Simulation summary

AgAuZnGeTe4 (space group I-4) by DFT (LDA) → lowest Γ-point phonon frequency excluding acoustic modes (imaginary reported as negative) 15.43 cm⁻¹
orthorhombic intermetallic V6GaAl (space group Amm2) by DFT (r2SCAN) → elastic stiffness constant C44 88.4 GPa, elastic stiffness constant C55 61.8 GPa, elastic stiffness constant C66 98.3 GPa
monoclinic TlCoCrSe3 (thallium cobalt chromium selenide) (space group P2_1/m) by r²SCAN shifted to the HSE06 gap → calculated E_onset − E_g 0.31 eV, energy at which direct absorption first reaches 10 per micrometre 1.61 eV, direct contribution to the absorption coefficient at 589 nm 21 per μm, photovoltaic efficiency limit of a 0.5 μm film from direct optical transitions 22.9 %
rhombohedral Cd3MgS4 (cadmium magnesium sulfide) (space group R3m) by DFT (r2SCAN) → calculated band-gap energy 1.89 eV
triclinic Fe3Ca3As5P (space group P-1), double counting: fixed, bands: pbesol, kelvin: 600 by PBEsol+DMFT at 600 K with a fixed double counting, paramagnetic → calculated paramagnetic-phase band gap from dynamical mean-field theory 0.0 eV, correlation-induced mass enhancement calculated with DMFT 2.08, γ_DMFT per f.u. 34.0 mJ/(mol K²), largest screened local moment along one axis from paramagnetic DMFT 1.02 μ_B, largest equal-time local moment along one axis in DMFT 2.07 μ_B
triclinic V2SiO5 (space group P-1) by r²SCAN+U → highest magnetic moment on any atom 1.53 μ_B, net magnetization 0.00 T, magnetic energy difference ΔE = E_other − E_FM (lowest-energy other order) -32 meV per magnetic atom
Hf2V3W (space group R-3m) by DFT (r2SCAN) → average interband ε₂ between 800 and 2500 nm 44
rhombohedral intermetallic TiCoAl2(11-20) slab (space group R-3m), 5.5 Å slab by PET-OMat-S (machine-learned potential) → specific surface energy 1.52 J m⁻²
orthorhombic Cu2SiS3 (space group Cmc2_1), substitutional N on the S site, Wyckoff position 4a at (0, 0.34, 0.84), chemical potentials most favourable to the defect by r²SCAN with HSE06 band edges → E_form at the VBM (q = 0) 2.23 eV, E_form at the VBM (q = -1) 2.35 eV
monoclinic RhBa4NBr2 (space group P2/m) by hybrid DFT (HSE06) → calculated band-gap energy 0.70 eV
monoclinic CuMgInTe3 (copper magnesium indium telluride) (space group Cm), substitutional N on the Te site, Wyckoff position 2a at (0.84, 0, 0.6), chemical potentials most favourable to the defect by r²SCAN+rVV10 with HSE06 band edges → E_form at the VBM (q = 0) 2.67 eV, E_form at the VBM (q = -1) 2.72 eV
monoclinic CdZn2O3 (cadmium zinc oxide) (space group Cc) by DFT (r2SCAN) → κ_L along the highest-κ direction at 300 K (r2SCAN, BTE) 11.02 W/m-K
hexagonal Sc10Ga3Te3 (scandium gallium telluride) (space group P-62m) by DFT (r2SCAN) → V_zz at the Ga nucleus 5.79 ×10²¹ V/m², η_Q(Ga) 0.39, magnitude of C_Q(Ga) 23.9 MHz, highest NQR transition frequency for Ga 12.3 MHz, V_zz at the Te nucleus 5.44 ×10²¹ V/m², η_Q(Te) 0.49
monoclinic Ba2AlTe4 (barium aluminum telluride) (space group P2_1/m), neutral Ba vacancy (9-fold site), vs. pure elements, 28 atoms/cell by PET-MAD-S 1.6 (machine-learned potential) → energy of formation 5.80 eV
rhombohedral Y3N2 (yttrium nitride) (space group R-3m), fixed Sc3N2 cell by hybrid DFT (HSE06) → N(E) within ~0.2 eV of E_F 0.378 states/eV per atom
monoclinic Pb2VO9As2 (space group P2_1/c) by r²SCAN+U → net magnetization 0.062 T
monoclinic Ag3SF (space group C2/m) by DFT (r2SCAN) → energy above hull (E_hull) 10 meV per atom, cohesive energy (E_coh) 3.04 eV per atom, crystallographic density D_x 7.21 g/cm³
Rh4Zn3Si (space group R-3m) by DFT (r2SCAN) → compression modulus 213 GPa
cubic intermetallic NdCd (space group Pm-3m) by DFT (r2SCAN) → Nd 5d electron count per atom (filled states) 2.6, occupied Nd 5d band center relative to the Fermi level -1.39 eV, Cd 4d electron count per atom (filled states) 9.9, occupied Cd 4d band center relative to the Fermi level -8.92 eV
film of HfSi on BeTe (001) by r²SCAN with HSE06 band edges (remark: this method failed a lab check: a barrier's change between two contacts on one III–V crystal; this method failed a lab check: a barrier's change between two nitrides or other such compounds on Si or Ge) → E_c − E_F at the interface 1.82 eV, E_F − E_v at the interface 0.587 eV
Mg4Pt2PdAg (space group R-3m) by DFT-PBEsol → lowest Γ-point phonon frequency excluding acoustic modes (imaginary reported as negative) 70.10 cm⁻¹
rhombohedral CsLaTe2 (cesium lanthanum telluride) (space group R-3m) by r²SCAN+rVV10 → net magnetization 0.00 Bohr magnetons per atom
tetragonal intermetallic Ca2ZnGa (space group P4/mmm) by DFT (r2SCAN) → volume-specific absorption cross-section σ_abs/V of a small sphere in H₂O (400–700 nm) 26 μm²/μm³, volume-specific absorption cross-section σ_abs/V of a small sphere in H₂O (700–1350 nm) 6.6 μm²/μm³
triclinic C12H7Br3O (space group P-1) by r²SCAN+rVV10 → compression modulus 10 GPa
monoclinic RbLiCoI4 (rubidium lithium cobalt iodide) (space group P2_1/m) by r²SCAN+U+rVV10 → V_zz at the Rb nucleus -1.13 ×10²¹ V/m², η_Q(Rb) 0.69, magnitude of C_Q(Rb) 3.66 MHz, highest NQR transition frequency for Rb 1.97 MHz, V_zz at the Li nucleus 0.031 ×10²¹ V/m², η_Q(Li) 0.97
HfRh6In5 (space group Cmmm) by DFT (r2SCAN) → Re ε_r at 633 nm wavelength 5.3, absorptive part ε_2 of the complex permittivity for 633 nm light 18
monoclinic Ti2IrSe6 (titanium iridium selenide) (space group C2/m) by r²SCAN+rVV10 → elastic stiffness constant C11 45.4 GPa, elastic stiffness constant C12 19.4 GPa, elastic stiffness constant C13 37.4 GPa, elastic stiffness constant C22 130 GPa, elastic stiffness constant C23 21.2 GPa, elastic stiffness constant C33 66.4 GPa
tetragonal SrPt2GaGe (strontium platinum gallium germanide) (space group P4/nmm) by DFT (r2SCAN) → color coordinate L* 80, a* value 1, CIELAB b* 9, chroma C* 9
YCuW2O8 (space group P2/c) by hybrid DFT (HSE06) → ε_inf 4.57, lowest optical phonon frequency at Γ 43 cm⁻¹, maximum zone-center phonon frequency with LO-TO splitting 934 cm⁻¹
cubic HfOS (space group P2_13) by DFT (r2SCAN) → wavenumber ν̃ of the most intense IR line 525 cm⁻¹, integrated IR intensity (strongest peak) 1346 km/mol, sum of IR intensities 2639 km/mol, highest longitudinal-optic (LO) polar mode frequency 633 cm⁻¹
tetragonal intermetallic Y4ZnAl3(110) slab (space group P4/mmm), 7.5 Å slab by r²SCAN+SOC (remark: doubtful) → N(E) within ~0.2 eV of E_F 0.877 states/eV per atom
monoclinic Yb2Si2O7 (space group C2/m), at T = 600 K by DFT (r2SCAN) → lattice thermal conductivity (κ_l) along [100] 4.6 W/m-K, κ_ph ∥ b 2.9 W/m-K, κ_L,c 3.5 W/m-K